crystal  symmetry  system  theory  remark  result
SnAlCuS4  Imma  -  r2SCAN  -  bulk modulus B0 87 GPa
AlGaPd2Sr  P4/nmm  -  r2SCAN  -  mean Bader basin volume V_Bader of Sr 18.4 Å^3; mean Bader basin volume V_Bader of Pd 26.5 Å^3; mean Bader basin volume V_Bader of Ga 17.2 Å^3; mean Bader basin volume V_Bader of Al 11.1 Å^3
ZrCaTeO6  P-31c  -  r2SCAN  -  frequency ω of the strongest infrared-active mode 439 cm⁻¹; highest infrared intensity among the vibrational modes 2290 km/mol; infrared intensity sum 7179 km/mol; highest infrared-active longitudinal optical mode frequency 731 cm⁻¹
YLaH4  P4/mmm  1 + 1 superlattice  HSE06  -  calculated band gap 0.0 eV
ZrEuSe3  Pnma  -  r2SCAN  -  modulus of the zirconium nuclear quadrupole coupling e²Qq/h 15.8 MHz; highest Zr NQR frequency 4.61 MHz
NH4OCl  P21/c  -  r²SCAN+rVV10  -  splitting of the top two valence bands 0.00 eV
CaV2O6  C2/m  -  r2SCAN  -  modulus of the vanadium nuclear quadrupole coupling e²Qq/h 3.47 MHz; highest V NQR frequency 0.738 MHz
TlLiS  P4/nmm  H interstitial (H(i))  DD-RSH-CAM  further charges may be stable  (1+/1−) defect level above the top of the valence band 1.69 eV; (1+/1−) defect level below the bottom of the conduction band 0.04 eV
W2N3  Cm  -  r2SCAN  -  G 197 GPa; elastic modulus 481 GPa; Poisson's ratio ν 0.22; ρ_calc 12.5 g/cm³; bulk modulus −V(∂P/∂V) 286 GPa; universal elastic anisotropy index 0.06
GaBiO3  Cmcm  -  r2SCAN  -  net spin moment 0.0 μB/atom
AgCdInS3  Cc  carriers: holes  HSE06 with spin-orbit coupling where it matters, at 300 K  -  hole density-of-states effective mass (HSE06) 1.53 m_0
Al2CuMn  P4/mmm  -  r2SCAN  -  maximum spin moment within an atomic sphere 3.05 μ_B
orthorhombic BeSiN2  Pna21  Be on the Si site (Be(Si)), in the growth that favours it most  r²SCAN with HSE06 band edges  -  E_f(q = -1, EF = E_VBM) 5.41 eV; E_f(q = -2, EF = E_VBM) 7.60 eV
Pt6VHf  P4/mmm  -  r2SCAN  -  distance between nearest platinum atoms 2.77 angstrom; dNN(V–Pt) 2.77 angstrom; dNN(Hf–Pt) 2.80 angstrom
MnAg2NaBr6  R3  -  r²SCAN+U+rVV10  -  net spin moment 0.5 μB/atom
As3N5  C2/c  at 15 GPa  PBEsol+D3(BJ)  -  calculated band gap 1.4 eV